First-principles data

According to EAM (force field), AgCu2Ni in I4/mmm has a unit cell volume of 106.5 Å³ and a number of atoms in the cell of 8.